- Ba₃Au₄Zn₂Al₂ (P3̄m1, no. 164): r2SCAN meta-GGA density 7.72 g/cm³
- Li₂MgZnAs₂ (P4̄m2, no. 115), 2/2 superlattice: r2SCAN meta-GGA density 3.834 g/cm³, mean distance to the nearest neighbour 2.602 Å, lattice constant a 4.269 Å, lattice constant c 12.05 Å, mean distance from Mg to its 4 nearest neighbours 2.641 Å, mean distance from Zn to its 4 nearest neighbours 2.584 Å
- BiInSe₃ (R3m, no. 160): r2SCAN+rVV10 density 6.85 g/cm³, energy above competing phases 4 meV/atom, cohesive energy 3.21 eV/atom
- FeCo₂Ga₃ (P4/mmm, no. 123): r2SCAN meta-GGA density 8.80 g/cm³, energy above competing phases 86 meV/atom, cohesive energy 3.90 eV/atom, states at Fermi level 0.26 per eV per atom
- MnPdAl₂ (P4/mmm, no. 123): r2SCAN meta-GGA density 6.32 g/cm³
- Sn₂Cd₄Se₃Te₃ (Cm, no. 8): HSE06 hybrid DFT density 5.479 g/cm³, mean distance to the nearest neighbour 2.764 Å, lattice constant a 7.455 Å, lattice constant b 13.33 Å, lattice constant c 8.794 Å, β of the conventional cell 115.0 °
- LiZn₂BO₄ (I4̄, no. 82): r2SCAN meta-GGA density 4.76 g/cm³, cohesive energy 4.81 eV/atom
- Zr2MoC3 (Immm): r2SCAN meta-GGA density 7.25 g/cm³, energy above competing phases 107 meV/atom, cohesive energy 7.26 eV/atom, states at Fermi level 0.34 per eV per atom
- amorphous indium tin gallium oxide (In₀.₇₅Sn₀.₁₅Ga₀.₁O₁.₅₇₅): r2SCAN+rVV10 (remark: a learned potential made the glass) density 6.78 g/cm³
- FeCo2 (I4/mmm): r2SCAN meta-GGA density 8.55 g/cm³, energy above competing phases 7 meV/atom, cohesive energy 4.85 eV/atom, states at Fermi level 0.62 per eV per atom
- MgMnGe₂O₆ (P3̄m1, no. 164): r2SCAN+U density 4.96 g/cm³, energy above competing phases 175 meV/atom
- Ir₂InSn (P4/mmm, no. 123): r2SCAN meta-GGA density 15.17 g/cm³, mean distance to the nearest neighbour 2.823 Å, lattice constant a 4.302 Å, lattice constant c 3.656 Å, mean distance from the Ir site to its 12 nearest neighbours 2.896 Å
- ZnCdGe₂As₄ (I4̄, no. 82): r2SCAN meta-GGA density 5.411 g/cm³, mean distance to the nearest neighbour 2.468 Å, lattice constant a 5.819 Å, lattice constant c 11.29 Å, mean distance from the Zn site to its 4 nearest neighbours 2.478 Å
- ScPtGe₂As₅ (C2/m, no. 12): r2SCAN+rVV10 density 6.58 g/cm³, energy above competing phases 72 meV/atom, cohesive energy 4.26 eV/atom, states at Fermi level 0.10 per eV per atom
- SrScCoRuAg (I4/mmm): r2SCAN meta-GGA density 5.74 g/cm³, energy above competing phases 304 meV/atom, cohesive energy 3.98 eV/atom, states at Fermi level 0.75 per eV per atom
- Sr₄Nb₂₅O₄₀ (P2/m, no. 10): r2SCAN meta-GGA density 6.22 g/cm³, energy above competing phases 26 meV/atom, cohesive energy 6.75 eV/atom, states at Fermi level 0.16 per eV per atom
- CaW₆O₁₂ (R3̄, no. 148): r2SCAN meta-GGA density 9.30 g/cm³, energy above competing phases 79 meV/atom, cohesive energy 6.58 eV/atom
- Ca₃ZrO₅ (Pmc2₁, no. 26): r2SCAN meta-GGA density 3.98 g/cm³, energy above competing phases 51 meV/atom, cohesive energy 6.29 eV/atom
- rhombohedral lanthanum aluminate: r2SCAN meta-GGA density 6.51 g/cm³, energy above competing phases -70 meV/atom, cohesive energy 6.83 eV/atom; vs observed: density 6.51 g/cm³ (pseudocubic perovskite, single crystal, 298 K)
- Sc5TiB8O2 (P2/m): r2SCAN meta-GGA density 4.08 g/cm³, energy above competing phases 13 meV/atom, cohesive energy 6.54 eV/atom, states at Fermi level 0.21 per eV per atom
- Ra₄Zr₃TiO₁₂ (P4/mmm, no. 123): r2SCAN meta-GGA density 7.94 g/cm³, energy above competing phases 14 meV/atom, cohesive energy 6.53 eV/atom
- amorphous Ta77Sc16Hf7 oxide: r2SCAN+rVV10 (remark: a learned potential made the glass) density 7.455 g/cm³, Young's modulus 108.908 GPa, mean coordination of the cations 5.844, mean bond length 2.001 Å, formation energy -3.179 eV/atom
- Sc4Hf3Zr2 (P3m1): r2SCAN meta-GGA density 7.00 g/cm³
- Ag₂GaSe₃ (Cc, no. 9): r2SCAN+rVV10 density 5.83 g/cm³, energy above competing phases 70 meV/atom, cohesive energy 3.22 eV/atom, states at Fermi level 0.57 per eV per atom
- K₃NbTe₄ (Pnma, no. 62): r2SCAN+rVV10 density 3.89 g/cm³, energy above competing phases -22 meV/atom, cohesive energy 3.40 eV/atom
- MgAl₄V₃B₄O₁₆ (P2₁/m, no. 11): r2SCAN+U density 3.87 g/cm³, energy above competing phases 9 meV/atom
- Ir₃Pt₂P₂ (Pmmn, no. 59): r2SCAN+rVV10 density 16.83 g/cm³, energy above competing phases 10 meV/atom, cohesive energy 6.42 eV/atom, states at Fermi level 0.35 per eV per atom
- BaLaSn₂O₆ (R32, no. 155): r2SCAN+rVV10 density 7.00 g/cm³, energy above competing phases 169 meV/atom, cohesive energy 5.58 eV/atom, states at Fermi level 0.10 per eV per atom
- BiSb₂Se₄ (Cmcm, no. 63): r2SCAN+rVV10 density 6.68 g/cm³, energy above competing phases 106 meV/atom, cohesive energy 2.93 eV/atom, states at Fermi level 0.45 per eV per atom
- Ag2BeSiTe4 (I-42m): r2SCAN meta-GGA density 5.61 g/cm³, cohesive energy 3.05 eV/atom
- Sc₄Ni₂In₃Si (Amm2, no. 38): r2SCAN meta-GGA density 5.79 g/cm³, energy above competing phases 70 meV/atom, cohesive energy 4.33 eV/atom, states at Fermi level 0.56 per eV per atom
- Ga₃Al₂N₅ (C2, no. 5): r2SCAN meta-GGA density 5.04 g/cm³, energy above competing phases 13 meV/atom, cohesive energy 5.00 eV/atom